First-principles data

1. Cr2MnN3 (P6322): r2SCAN incompressibility 249 GPa
2. ZnRb2GeTe4 (I-42m): PET-OMAD-S (machine-learned potential) V/N 32.8 Å3/atom
3. U3PbRb4O12 (Im-3m): r2SCAN shifted to the HSE06 gap threshold energy for direct absorption of 10 per micrometer 4.34 eV, direct optical absorption coefficient α at λ = 589 nm 0.00 per μm, ideal solar conversion efficiency of a 0.5 micron thick PV cell without phonon-assisted absorption 0.0 %
4. Au2Ni (Cmcm): SCAN (remark: doubtful) mean density of states in a window of roughly ±0.4 eV centred on EF 1.089 states/eV per atom
5. AlV8Hf3 (R3m): r2SCAN Al-site Vzz 0.10 ×10²¹ V/m², EFG asymmetry (Al) 0.52, magnitude of the Al quadrupole coupling constant 0.367 MHz, highest ν_NQR(Al) 0.105 MHz
6. CuCsICl6 (P1): r2SCAN+rVV10 effective density of states for holes at T = 300 K 2.1e+20 cm⁻³, ΔE to next VB (same spin) 0.25 eV, magnitude of the VBM offset between spin channels 0.19 eV
7. OsNa2O4 (P-62m), (10-10)-oriented surface, O-terminated, with O and NaOs beneath: r2SCAN work function φ 5.05 eV
8. CoYP (P-6m2): r2SCAN largest sphere-integrated spin magnetisation 0.80 μ_B